Calculated properties

| Crystal | Symmetry | Theory | Result |
|---|---|---|---|
| TiNbPdZn | P4mm | r2SCAN | unit-cell volume (Z = 1) 63.24 Å³; volume per atom 15.81 Å³ |
| Hf₂NbGa | Cmcm | PBEsol | unit-cell volume 294.8 Å³; number of atoms in the cell 16 |